## Ti$_2$Tc$_3$CoGe$_2$ (space group P$\bar{4}$m2)
r²SCAN results
unit cell volume (Z = 1): 110.0 Å³

## scandium aluminate (ScAlO$_3$) (space group P2$_1$/m)
GGA-PBEsol results
cell volume V: 118.0 Å³
number of atoms in the cell: 10

## NiPt5Zn2 (space group Pbam)
r²SCAN results
unit cell volume: 228.0 Å³
number of atoms in the cell: 16

## Cs$_2$Na$_2$Mg$_4$Sb$_3$As (space group I4mm)
GGA-PBEsol results
unit-cell volume: 770.8 Å³
number of formula units Z: 2

## rhombohedral molybdenum diboride
GGA-PBEsol results
unit cell volume (hexagonal axes): 162.4 Å³
number of formula units Z: 6
volume per atom: 9.022 Å³

## Nb$_4$ZrC$_4$ (space group I4/m)
N12 results
cell volume V (18 atoms): 221.6 Å³

## K$_2$Be$_3$Se$_4$ (space group C222)
GGA-PBE results
conventional cell volume: 396.7 Å³
number of formula units Z: 2

## NbPd$_3$ (space group P6$_3$/mmc)
GGA-PBEsol results
volume of the conventional unit cell: 120.0 Å³
number of atoms in the cell: 8
volume per atom: 14.99 Å³

## SnPtTe$_4$ (space group Imma)
PET-OMat-S (machine-learned potential) results
unit-cell volume: 778.5 Å³
number of atoms in the cell: 24

## Ru$_4$CuAl$_5$ (space group P4/m)
SevenNet-0 (machine-learned potential) results
conventional cell volume (Z = 1): 133.7 Å³

## Pd$_4$AuAgSn$_4$ (space group Pm)
MACE-MPA-0 (machine-learned potential) results
unit-cell volume: 200.8 Å³
number of atoms in the cell: 10
volume per atom: 20.08 Å³

## K11Na10Cl21 (space group Imm2)
r²SCAN+rVV10 results
unit cell volume: 2213 Å³
number of formula units Z: 2